Computed values

[r2SCAN+U and HSE06] orthorhombic Li₃VF₆: high-frequency dielectric constant = 2.13, ionic contribution to the dielectric constant = 5.36, refractive index n = 1.46, refractive index anisotropy (Δn) = 0.035, below-bandgap Fresnel reflectance = 0.035, electronic polarizability α_e = 6.56 Å³ per formula unit
[DFT (r2SCAN)] tetragonal BaMoO₄: high-frequency dielectric constant = 3.38, ionic contribution to the dielectric constant = 6.05, refractive index n = 1.84, refractive index anisotropy (Δn) = 0.007, below-bandgap Fresnel reflectance = 0.087, electronic polarizability α_e = 10.6 Å³ per formula unit